Simulation summary

ordered Al₀.₂₅In₀.₇₅As₀.₂₅Sb₀.₇₅ (Cm) was studied in DFT-PBEsol, where its Hill-averaged shear modulus GH equals 23.56 GPa, its Young's modulus E in the Hill approximation equals 60.71 GPa, its highest Γ-point phonon frequency of the simulation cell equals 318.9 cm^-1, its ΔE_mix vs. I4̄2m In₄AsSb₃ and I4̄2m Al₄AsSb₃ equals 2.240 meV/atom, its isotropic Poisson ratio (VRH) equals 0.289 and its empirically predicted hardness HV equals 3.557 GPa.
Within SevenNet-l3i5 (machine-learned potential), Pd₂TeSe₆ (P3̄1m) is found to have a Hill-averaged shear modulus GH of 8.21 GPa, a Young's modulus E in the Hill approximation of 22.28 GPa, a C11 of 75.41 GPa, a C12 of 28.89 GPa, a C13 of 21.67 GPa and a C33 of 17.51 GPa.
ZrAuGa (F-43m) was studied in PET-OMAD-S (machine-learned potential), where its Hill-averaged shear modulus GH equals 53.58 GPa, its Young's modulus E in the Hill approximation equals 142.2 GPa, its C11 equals 188.5 GPa, its C12 equals 111.1 GPa, its C44 equals 66.62 GPa and its isotropic Poisson ratio (VRH) equals 0.327.
Within DFT-PBEsol, W₇Ir (Pm3̄) is found to have a Hill-averaged shear modulus GH of 152.5 GPa, a Young's modulus E in the Hill approximation of 396.1 GPa, a C11 of 634.2 GPa, a C12 of 174.6 GPa, a C44 of 115.3 GPa and an isotropic Poisson ratio (VRH) of 0.299.
NiCu₂Sn₄ (R3̄m) was studied in PET-OMat-S (machine-learned potential), where its Hill-averaged shear modulus GH equals 26.61 GPa, its Young's modulus E in the Hill approximation equals 71.75 GPa, its C11 equals 110.2 GPa, its C12 equals 67.58 GPa, its C13 equals 57.33 GPa and its C33 equals 123.3 GPa.
Within DFT-PBEsol, RbKNa2MgZn3P4 (Cm) is found to have a Hill-averaged shear modulus GH of 18.73 GPa, a Young's modulus E in the Hill approximation of 46.18 GPa, a highest Γ-point phonon frequency of the simulation cell of 343.9 cm^-1, a ΔE_mix vs. Fmm2 K₂Na₂MgZn₃P₄ and Fmm2 Rb₂Na₂MgZn₃P₄ of 2.486 meV/atom, an isotropic Poisson ratio (VRH) of 0.233 and a longitudinal sound speed in the polycrystalline material of 4.075 km/s.
Within SevenNet-l3i5 (machine-learned potential), CdGeTeO₆ (P312) is found to have a Hill-averaged shear modulus GH of 46.57 GPa, a Young's modulus E in the Hill approximation of 122.5 GPa, a C11 of 243.6 GPa, a C12 of 117.0 GPa, a C13 of 57.78 GPa and a C33 of 124.4 GPa.
Within PET-OMAD-S (machine-learned potential), Ca₂SbBr (R3̄m) is found to have a Hill-averaged shear modulus GH of 16.62 GPa, a Young's modulus E in the Hill approximation of 41.44 GPa, a C11 of 54.48 GPa, a C12 of 23.51 GPa, a C13 of 13.60 GPa and a C33 of 40.32 GPa.
Within DFT-PBEsol, CsCuBi₂S₄ (Cmcm) is found to have a Hill-averaged shear modulus GH of 21.08 GPa, a Young's modulus E in the Hill approximation of 55.15 GPa and an isotropic Poisson ratio (VRH) of 0.308.
CsScCdCl6 (P312) was studied in PET-MAD-S 1.6 (machine-learned potential), where its Hill-averaged shear modulus GH equals 7.52 GPa, its Young's modulus E in the Hill approximation equals 19.77 GPa, its C11 equals 31.75 GPa, its C12 equals 14.74 GPa, its C13 equals 12.44 GPa and its C33 equals 21.62 GPa.
Co₂PtNi₈ (C2/m) was studied in SevenNet-l3i5 (machine-learned potential), where its Hill-averaged shear modulus GH equals 87.83 GPa, its Young's modulus E in the Hill approximation equals 233.5 GPa, its isotropic Poisson ratio (VRH) equals 0.329, its longitudinal sound speed in the polycrystalline material equals 5.730 km/s, its aggregate shear-wave velocity VS equals 2.893 km/s and its Debye temperature derived from elastic moduli equals 430.9 K.
Within PET-OMat-S (machine-learned potential), CrMn₂Ir (Fm3̄m) (remark: doubtful: the cell is unstable against strain in DFT) is found to have a Hill-averaged shear modulus GH of 67.73 GPa, a Young's modulus E in the Hill approximation of 181.4 GPa, a C11 of 228.0 GPa, a C12 of 168.6 GPa, a C44 of 116.5 GPa and an isotropic Poisson ratio (VRH) of 0.340.